| Formula | Space group | Theory | Result |
|---|---|---|---|
| monoclinic GaAlN₂ | P2/m | r²SCAN | lowest optical phonon at the zone centre (negative if imaginary) 156.1 cm⁻¹; mean lattice thermal conductivity at 300 K 16.30 W/(m K); mean lattice thermal conductivity at 300 K with a single isotope of each element 16.38 W/(m K) |
| trigonal BaBi₂O₆ | P-31m | r2SCAN+rVV10 | volume 17 Å³/atom |